First-principles data

compound	space group	functional	result
Sr3MgIn	No. 63	PBEsol	volume of the conventional unit cell (20 atoms) 735.7 Å³
AgGaSTe	No. 160	r2SCAN+D3(BJ)	volume of the conventional unit cell (hexagonal axes) 279.8 Å³; number of formula units Z 3
Be2N	No. 164	PBEsol	volume of the conventional unit cell (3 atoms) 24.33 Å³
CsCl-type iron monosilicide	-	LAK	volume of the conventional unit cell (Z = 1) 20.69 Å³